DFT results

Task: estimate the r²SCAN+rVV10 result for K₂AuP (potassium gold phosphide) (Cmcm, #63).
Answer: unit-cell volume 435.8 Å³ and number of atoms in the cell 16

Task: estimate the MACE-MPA-0 (machine-learned potential) result for SrMgS₂O₈ (R-3, #148).
Answer: unit-cell volume (hexagonal axes, 36 atoms) 442.3 Å³ and volume per atom 12.29 Å³